Calculated properties

According to r2SCAN, B2 Be1 C2 (Cc) has a r2SCAN high-frequency relative permittivity of 7.26.
At the r2SCAN level, Mg2SiS4 (I-42m) shows a r2SCAN high-frequency relative permittivity of 3.90.
At the r2SCAN level, Cs2 F6 Li1 Sc1 (Fm-3m) shows a r2SCAN high-frequency relative permittivity of 2.37.
At the r2SCAN level, Rb2PdS6 (P42/m) shows a r2SCAN high-frequency relative permittivity of 4.97.
According to r2SCAN, O6 Sr2 Tl1 V1 (P2_1/c) has a r2SCAN high-frequency relative permittivity of 6.39.
According to r2SCAN, wurtz-stannite Li2CdSiS4 has a r2SCAN high-frequency relative permittivity of 4.35.
At the r2SCAN level, NaAlMo2O8 (P-3m1) shows a r2SCAN high-frequency relative permittivity of 3.14.
According to r2SCAN, Ag2GaS2Cl (Cmc21) has a r2SCAN high-frequency relative permittivity of 5.43.
At the r2SCAN level, KCaF3 (Pnma) shows a r2SCAN high-frequency relative permittivity of 2.01.
According to r2SCAN, Be2 K2 O3 (P2_1/c) has a r2SCAN high-frequency relative permittivity of 2.34.
According to r2SCAN, 1T-silicon disulfide (P-3m1) has a r2SCAN high-frequency relative permittivity of 5.77.
At the r2SCAN level, PbSnO2 (Pc) shows a r2SCAN high-frequency relative permittivity of 6.08.
At the r2SCAN level, thortveitite-type magnesium pyrophosphate shows a r2SCAN high-frequency relative permittivity of 2.63.
At the r2SCAN level, As1 B1 O4 Zn4 (I-4) shows a r2SCAN high-frequency relative permittivity of 6.41.
According to r2SCAN, omeiite (OsAs2) has a r2SCAN high-frequency relative permittivity of 17.89.
According to r2SCAN, Bi1 Ir1 Zr1 (F-43m) has a r2SCAN high-frequency relative permittivity of 18.33.
At the r2SCAN level, Br3 La1 O3 Y2 (C2/m) shows a r2SCAN high-frequency relative permittivity of 3.88.
At the r2SCAN level, Cl1 F6 Ga2 Tl1 (Cm) shows a r2SCAN high-frequency relative permittivity of 2.82.
At the r2SCAN level, Cu1 La1 Mg1 S3 (Cmcm) shows a r2SCAN high-frequency relative permittivity of 7.40.
According to r2SCAN, Br1 Ca2 Cl3 (I2_12_12_1) has a r2SCAN high-frequency relative permittivity of 3.05.
According to r2SCAN, pyrochlore mercury pyroantimonate has a r2SCAN high-frequency relative permittivity of 5.01.
At the r2SCAN level, Ba3 Pb5 S8 (R3m) shows a r2SCAN high-frequency relative permittivity of 7.74.
In experiments on AgBr (Fm-3m), the electronic permittivity is 4.68. At the r2SCAN level, rock-salt silver bromide (Fm-3m) shows a r2SCAN high-frequency relative permittivity of 5.32.
At the r2SCAN level, N3 P2 Sr3 (Cmce) shows a r2SCAN high-frequency relative permittivity of 5.65.